First-principles data

When Mg₆Ga₃SiGe₂ (space group C2) is calculated with PET-OMat-S (machine-learned potential), the volume of the conventional unit cell is 480.0 Å³ and the number of atoms in the cell is 24.
When BaMg₂Sb₂ (space group Cmc2₁) is calculated with PET-OMat-S (machine-learned potential), the unit cell volume is 631.1 Å³, the number of formula units Z is 4 and the volume per atom is 31.56 Å³.